Calculated properties

SrRa2Se3 (No. 164), point defect Va(Se), 2d site at (1/3, 2/3, 0.85) / HSE06 (remark: further charges may be stable) / ε(+/2+) − Ev: 1.69 eV / Ec − ε(+/2+): 1.27 eV / ε(0/+) − Ev: 2.67 eV / Ec − ε(0/+): 0.29 eV
SrY2O4 (Pnma), interstitial Y / HSE06 / ε(2+/3+) − Ev: 4.54 eV / Ec − ε(2+/3+): 0.80 eV